Computed values

At the GGA-PBE level, Ca8Mn3Rh2 (space group P4mm) shows a unit cell volume of 375.7 Å³ and a number of formula units Z of 1.
According to GGA-PBEsol, Pb3As4 (space group P-43m) has a unit cell volume (Z = 1) of 200.4 Å³ and a volume per atom of 28.63 Å³.
According to rVV10, HfSn2Se6 (space group P-3m1) has a unit cell volume (Z = 1) of 240.6 Å³.
According to WC, NaInAs2O7 (space group C2) has a unit cell volume of 297.9 Å³ and a number of formula units Z of 2.
According to PET-MAD-S 1.6 (machine-learned potential), Ca3PdGa3Sn2 (space group P-62m) has a unit cell volume (9 atoms) of 205.3 Å³ and a volume per atom of 22.81 Å³.
At the GGA-PBE level, Ba2PbSnO6 (space group Fm-3m) shows a unit cell volume of 617.7 Å³, a number of atoms in the cell of 40 and a volume per atom of 15.44 Å³.
According to r²SCAN, UAu2Sn (space group I4/mmm) has a unit cell volume of 177.7 Å³, a number of atoms in the cell of 8 and a volume per atom of 22.21 Å³.
According to r²SCAN, Mn2GaGe (space group I4mm) has a unit cell volume of 126.4 Å³ and a number of formula units Z of 2.
At the r²SCAN level, ThFe4Si4 (space group I4/mmm) shows a unit cell volume (Z = 2) of 238.1 Å³.
According to HSE, Fe2ZnAl (space group P4/mmm) has a unit cell volume of 53.86 Å³ and a number of atoms in the cell of 4.
According to r²SCAN, zinc aluminum telluride (space group Cmc2_1) has a unit cell volume of 870.0 Å³ and a number of formula units Z of 4.
According to GGA-PBEsol, CsAu3S2 (space group P-3m1) has a unit cell volume of 171.2 Å³ and a number of formula units Z of 1.
At the r²SCAN level, Be2Zn2TeSe3 (space group Pm) shows a unit cell volume (8 atoms) of 169.8 Å³.
At the r2SCAN+rVV10 level, CuNb2S4 (space group Pnnm) shows a unit cell volume of 236.9 Å³, a number of formula units Z of 2 and a volume per atom of 16.92 Å³.
According to GGA-PBEsol, LaGaAsBi (space group C222_1) has a unit cell volume of 412.7 Å³ and a number of atoms in the cell of 16.
At the CHGNet 0.3.0 (machine-learned potential) level, HfTiGe2Si2 (space group F222) shows a unit cell volume (24 atoms) of 396.1 Å³.
According to WC, Al2MoO6 (space group P4_2/mnm) has a unit cell volume of 173.8 Å³ and a number of atoms in the cell of 18.
At the PET-OMat-S (machine-learned potential) level, InAuO (space group Cmme) shows a unit cell volume of 262.3 Å³ and a number of formula units Z of 4.
According to r²SCAN, MgZn2O3 (space group P31m) has a unit cell volume (Z = 2) of 141.7 Å³.
At the r2SCAN+rVV10 level, GST-124 (space group R3m) shows a unit cell volume (hexagonal axes, Z = 3) of 653.9 Å³.
According to r²SCAN, YCo2BGe (space group I4mm) has a unit cell volume (10 atoms) of 134.7 Å³ and a volume per atom of 13.47 Å³.
According to SevenNet-0+D3(BJ) (machine-learned potential), ε-Bi2O3 (space group Pccn) has a unit cell volume (20 atoms) of 344.4 Å³.
According to r2SCAN+U, CsIn2NpI6 (space group R3) has a unit cell volume (hexagonal axes, 30 atoms) of 1533 Å³ and a volume per atom of 51.09 Å³.
According to GGA-PBEsol, Au2AgZn (space group P4/mmm) has a unit cell volume of 64.03 Å³ and a number of formula units Z of 1.